DFT results

Calculations on AlIrLiNb [P4₂22] with SCAN (remark: doubtful: it includes the strain energy of another functional's geometry) yield a total-energy difference E − E(ordered F4̄3m) of 422.4 meV/atom.
With RPA@r²SCAN, we obtain for TaIrGe [P4/nmm] a total-energy difference E − E(ordered F4̄3m) of 359.5 meV/atom.